Formula & Symmetry & Functional & Remark & Total magnetic moment per formula unit [μB] \\
\hline
YCuTe2 & P3m1 & HSE06 hybrid DFT & - & 0.00 \\
rutile CoF$_2$ & - & HSE06 hybrid DFT & - & 0.00 \\
(BCl3)(BrCl) & Cm & r2SCAN+D4 & - & 0.00 \\
Os$_2$KO$_6$ & P4/mmm, no. 123 & r2SCAN meta-GGA & the magnetic order is undecided & 0.00 \\
Cu8Cd4Sn3OsTe8Se8 & Imm2 & r2SCAN+rVV10 & - & 0.00 \\
Ni$_3$Mn$_2$MgGe$_3$ & Pnma, no. 62 & r2SCAN meta-GGA & the magnetic order is undecided & 0.24 \\
CaCu3O4 & Pm-3n & r2SCAN+U & - & 0.00 \\
PuAgFrSe$_3$ & Cmcm, no. 63 & r2SCAN+rVV10 & - & 0.00 \\
Ta2Sb3S4 & P-3m1 & r2SCAN+D4 & - & 0.00 \\
MoNaAsS & R3m, no. 160 & r2SCAN+rVV10 & - & 0.00 \\
UBa$_2$Rb$_3$S$_6$ & C2/m, no. 12 & r2SCAN+rVV10 & - & 1.00 \\
pyrite-type PtP$_2$ & Pa$\bar{3}$, no. 205 & HSE06+D3 & - & 0.00 \\
CoPSe & Pbca, no. 61 & r2SCAN+rVV10 & - & 0.00 \\
BaLaGaO4 & P212121 & r2SCAN+rVV10 & - & 0.00 \\
MoHg$_6$Mg$_8$CuTe$_{16}$ & Cm, no. 8 & r2SCAN+rVV10 & the magnetic order is undecided & 3.00 \\
Au$_2$Cu$_8$IrNi$_{14}$Co$_{18}$ & R$\bar{3}$m, no. 166 & r2SCAN meta-GGA & the magnetic order is undecided & 42.38 \\
InFeMn$_2$ & F$\bar{4}$3m, no. 216 & DFT (PBEsol) & not the ground state & 7.01 \\
Co$_2$TaHf$_2$Si$_3$ & Cmcm, no. 63 & DFT (PBE) & - & 0.00 \\
AlCsF$_4$ & P$\bar{6}$2m, no. 189 & r2SCAN meta-GGA & - & 0.00 \\
ScNaRb$_2$Cl$_6$ & Fm$\bar{3}$m, no. 225 & r2SCAN+rVV10 & - & 0.00 \\
Ga$_4$BaK$_2$Si$_8$Te$_{24}$ & P222, no. 16 & r2SCAN+rVV10 & - & 0.00 \\
B19 CdMg & - & r2SCAN meta-GGA & - & 0.00 \\
Fe$_2$MoB$_4$ & Immm, no. 71 & optB86b-vdW & other calculations of this phase find no net moment & 1.35 \\
BaCaYCuTeSe3 & Cmc21 & r2SCAN+rVV10 & - & 0.00 \\